Calculated properties

When AlN3Sc2 (I4/mmm, no. 139) (+1.5% uniaxial strain along [001]) is calculated with PBEsol, the lattice parameter along the a axis is 3.083 Å, the unit-cell parameter c is 13.15 Å, the crystal density is 4.220 g/cc, the average nearest-neighbor distance is 2.121 Å, the distance from scandium to the closest atom in its first coordination shell is 2.138 Å and the distance from scandium to the furthest atom in its first coordination sphere is 2.335 Å.

We ran r2SCAN on CoMnO3(OH) (Pm) and found that its K0 is 215 GPa.

We ran r2SCAN on LaScZn2 (P4/mmm, no. 123) (no spin) and found that its crystal density is 5.90 g/cc, its cohesive energy is 3.07 eV/atom and its DOS(EF) is 1.041 per eV per atom.

When AuGdPt (Pnma, no. 62) is calculated with r2SCAN, the heat of formation is -0.9 eV/atom.

We ran PBEsol on zinc-blende AlAs (F-43m) (+1.5% biaxial strain in the (110) plane, other dimensions held) and found that its lowest Γ-point phonon frequency excluding acoustic modes (imaginary reported as negative) is 339.9 cm^-1.

We ran PBE on TlCa2I5 (Cc) and found that its crystal density is 4.24 g/cc, its energy relative to the most stable decomposition products is 45 meV atom⁻¹ and its cohesive energy is 2.91 eV/atom.

We ran r2SCAN on Zr5Sn3 (P63/mcm) and found that its net magnetization is 0.0 μB/atom.

We ran r2SCAN on GeSiTcY (Cmcm, no. 63) and found that its volume is 19 Å^3/atom.

We ran r2SCAN on CHfMo (P3m1, no. 156) (remark: without LO-TO splitting) and found that its highest optical phonon frequency at Γ is 618 cm^-1.

We ran r2SCAN on MoS2 monolayer with 2 Mo and 1 Pd atoms added (configuration 547479) and found that its energy difference ΔE with respect to the starting configuration is -3.91 eV.

We ran PET-MAD-S 1.6 (machine-learned potential) on Ta2WCN2 (P3m1) and found that its heat of formation is -0.9 eV/atom.

When NaNbTe2 (P-6m2, no. 187) is calculated with r2SCAN+rVV10, the calculated Kane energy parameter of the lowest vertical band-to-band transition is 1.89 eV.

When LuSbSc (P4/nmm, no. 129) is calculated with r2SCAN+rVV10, the crystal density is 7.80 g/cc, the energy relative to the most stable decomposition products is -46 meV atom⁻¹, the cohesive energy is 4.79 eV/atom and the DOS(EF) is 0.54 per eV per atom.

When ordered Ga0.5Al0.5P0.75As0.25 (P3m1, no. 156) is calculated with PBEsol, the volume is 21 Å^3/atom.

When RuSeS (P213) is calculated with HSE06, the calculated E_gap is 1.4 eV.

We ran WC on FeB4 (Pnnm) and found that its density of electronic states g(E) within roughly 0.2 eV on either side of the Fermi level is 0.343 states/eV per atom.

We ran r2SCAN+rVV10 on CaH12HfN6 (P-1, no. 2) and found that its crystal density is 2.56 g/cc, its energy relative to the most stable decomposition products is 42 meV atom⁻¹ and its cohesive energy is 3.92 eV/atom.

We ran r2SCAN on GeLiSc (P6_3mc, no. 186) and found that its volume is 17 Å^3/atom.

We ran PBEsol on B3 OZn (-4.5% uniaxial strain along [111], other dimensions held) and found that its average nearest-neighbor distance is 1.941 Å, its distance from oxygen to the closest atom in its first coordination shell is 1.941 Å and its distance from oxygen to the furthest atom in its first coordination sphere is 1.947 Å.

When Ca2CoNiSi6 (Amm2) is calculated with r2SCAN, the heat of formation is -0.4 eV/atom.

We ran PBE on Cu2H (C2/m) and found that its heat of formation is 0.1 eV/atom.

When PtS2Zn (P4_2/mmc, no. 131) is calculated with r2SCAN, the volume is 19 Å^3/atom.

When AsBMoTi (P-3m1, no. 164) is calculated with r2SCAN, the heat of formation is -0.6 eV/atom.

We ran r2SCAN on KNbO5Th (P4/nmm, no. 129) and found that its volume is 18 Å^3/atom.